r2SCAN+rVV10 run on PrMg2(111) (Fd-3m) on a MgV2O6(201) (C2/m) substrate finished: d_min (film–substrate) = 1.96 Å, interface dipole potential = -2.74 eV
r2SCAN meta-GGA run on MgCuLiF6 [P42nm] finished: principal EFG component Vzz at the Li site = 0.039 ×10²¹ V/m², ηQ(Li) = 0.58, absolute value of eQV_zz/h at the lithium nucleus = 0.038 MHz, highest Li NQR frequency = 0.020 MHz, principal EFG component Vzz at the Cu site = -0.163 ×10²¹ V/m², ηQ(Cu) = 0.84
DFT (PBEsol) run on MnCu2Ba2O2Se2 [I4/mmm] finished: softest optical mode frequency at q = 0 (negative if unstable) = 37.72 1/cm
r2SCAN+rVV10 run on amorphous Hf0.5Zr0.29Y0.21O1.895 (remark: a learned potential made the glass) finished: ε∞ = 4.33, ε(0) = 20.1